[r2SCAN+U shifted to the HSE06 gap] Mg4NiO5 (C2/m): direct absorption onset at α = 1 μm⁻¹ = 5.80 eV, theoretical energy difference ΔE (absorption onset minus band gap) = 0.53 eV, direct absorption onset at α = 10 μm⁻¹ = 5.89 eV, direct contribution to the absorption coefficient at 589 nm = 0.00 per μm, maximum theoretical PV efficiency for a 0.5-micrometer-thick absorber (direct absorption only) = 0.0 %
[r²SCAN] CdSe (P4_2/mnm), biaxially strained by +4.5% in the (100) plane (remark: doubtful: two programs disagree under PBEsol): strain energy per atom = 17.27 meV/atom
[r2SCAN+rVV10] amorphous La0.4Ti0.32Ta0.28O1.94 (remark: a learned potential made the glass): constant-volume specific heat (harmonic approximation, 500 K) = 0.431 J/g·K, constant-volume specific heat (harmonic approximation, 600 K) = 0.445 J/g·K
[r2SCAN + spin-orbit coupling] alpha-AuSe, free carriers (electrons) (remark: The undoped crystal's own electrons and holes change the coefficient by 10 μV/K or more up to 10²⁰ per cm³ at 300 K, up to 10²¹ at 600 K and up to 10²¹ at 900 K, and the second set's often at heavier doping and lower temperature too. Those values hang on the overlap, and on giving electrons and holes the same relaxation time. r2SCAN can close a real gap. HSE06 gives these bands no gap): S (300 K, doping 1e+21 cm⁻³) = -17 μV K⁻¹
[r²SCAN] Hf3Mn4P4 (Immm): avg. spin mag. moment per Mn (own + induced) = 2.28 μ_B
[r²SCAN] HfZrO4 (Pc), lanthanum–lanthanum complex (La_Hf–La_Zr), atomically ordered alloy: transition level ε(0/-2) measured from the VBM = 0.35 eV
[r2SCAN+D3(BJ)-ATM] InSb3STe2Se3 (Cm): ΔH_mix relative to InSb3STe5 (Cm) and InSb3SSe5 (Cm) = -0.852 meV/atom
[PBEsol] Nb4W2CoCu (R-3m): V/N = 15.6 A^3/atom